Simulation summary

At the GFN1-xTB (tight binding) level, cubic AlGa₃P₄ in P4̄3m shows an atomic volume of 22.2 Å³/atom.

According to DFT-LDA, K2ZnSiO4 in I-4 has an atomic volume of 13.6 Å³/atom.